Calculated properties

With DFT-r2SCAN, we obtain for orthorhombic NpBPO [#26] an electronic density of states N(EF) with SO coupling of 0.11 per eV per atom.
With DFT-r2SCAN, we obtain for orthorhombic AcAsO [#63] an electronic density of states N(EF) with SO coupling of 0.18 per eV per atom.
With DFT-r2SCAN, we obtain for tetragonal Pd4IrY5 [#123] an electronic density of states N(EF) with SO coupling of 0.55 per eV per atom.
Calculations on cubic SnCoFeZr [#216] with DFT-r2SCAN yield an electronic density of states N(EF) with SO coupling of 0.34 per eV per atom.
Calculations on orthorhombic BiCaNa2F8 [#47] with DFT-r2SCAN yield an electronic density of states N(EF) with SO coupling of 0.20 per eV per atom.
Calculations on CuTaS2 [P63mc] with DFT-r2SCAN yield an electronic density of states N(EF) with SO coupling of 0.02 per eV per atom and a cohesive energy per atom with spin-orbit coupling (SOC) of 5.22 eV/atom.
Calculations on CoInTaSe3 [P21/m] with DFT-r2SCAN yield an electronic density of states N(EF) with SO coupling of 0.19 per eV per atom.
Calculations on monoclinic Re2Yb5O12 [#12] with DFT-r2SCAN yield an electronic density of states N(EF) with SO coupling of 0.50 per eV per atom.
With DFT-r2SCAN, we obtain for tetragonal RhThLiGe2 [#119] an electronic density of states N(EF) with SO coupling of 0.52 per eV per atom.
Calculations on orthorhombic AuF [#62] with r2SCAN+rVV10 yield an electronic density of states N(EF) with SO coupling of 0.05 per eV per atom.
With DFT-r2SCAN, we obtain for tetragonal PdMnHf4 [#123] an electronic density of states N(EF) with SO coupling of 0.91 per eV per atom.
Calculations on monoclinic Bi8AuPt2 [#12] with r2SCAN+rVV10 yield an electronic density of states N(EF) with SO coupling of 0.55 per eV per atom.
Calculations on Cu4Au [Immm] with DFT-r2SCAN yield an electronic density of states N(EF) with SO coupling of 0.28 per eV per atom.
With DFT-r2SCAN, we obtain for cubic Zn4Ir [#229] an electronic density of states N(EF) with SO coupling of 0.49 per eV per atom and a cohesive energy per atom with spin-orbit coupling (SOC) of 2.60 eV/atom.
With DFT-r2SCAN, we obtain for tetragonal Ir2La2Ca [#127] an electronic density of states N(EF) with SO coupling of 0.41 per eV per atom and a cohesive energy per atom with spin-orbit coupling (SOC) of 5.08 eV/atom.
With DFT-r2SCAN, we obtain for orthorhombic ZnAuLa [#62] an electronic density of states N(EF) with SO coupling of 0.49 per eV per atom.
Calculations on monoclinic Au7Y3Ge4 [#12] with DFT-r2SCAN yield an electronic density of states N(EF) with SO coupling of 0.25 per eV per atom.
With DFT-r2SCAN, we obtain for tetragonal Ga5RhHf [#123] an electronic density of states N(EF) with SO coupling of 0.30 per eV per atom.
Calculations on tetragonal SnPbCs [#129] with DFT-r2SCAN yield an electronic density of states N(EF) with SO coupling of 0.25 per eV per atom.
With r2SCAN+rVV10, we obtain for monoclinic CuTl2S6 [#15] an electronic density of states N(EF) with SO coupling of 0.32 per eV per atom.
With DFT-r2SCAN, we obtain for tetragonal PdTiHf [#123] an electronic density of states N(EF) with SO coupling of 0.65 per eV per atom.
Calculations on orthorhombic SnMg14Ca [#38] with DFT-r2SCAN yield an electronic density of states N(EF) with SO coupling of 0.42 per eV per atom.
Calculations on monoclinic Pt5Pd2Fe2 [#12] with DFT-r2SCAN yield an electronic density of states N(EF) with SO coupling of 0.68 per eV per atom.
With DFT-r2SCAN, we obtain for hexagonal AuZrMg [#194] an electronic density of states N(EF) with SO coupling of 0.50 per eV per atom.
Calculations on monoclinic NpBeAcN3 [#11] with DFT-r2SCAN yield an electronic density of states N(EF) with SO coupling of 0.07 per eV per atom.
Calculations on trigonal IrScSrO6 [#149] with DFT-r2SCAN yield an electronic density of states N(EF) with SO coupling of 0.50 per eV per atom.
Calculations on tetragonal Pt4Pd4Mn [#139] with DFT-r2SCAN yield an electronic density of states N(EF) with SO coupling of 1.06 per eV per atom.
With r2SCAN+rVV10, we obtain for rhombohedral Bi4AuPd2 [#166] an electronic density of states N(EF) with SO coupling of 0.35 per eV per atom.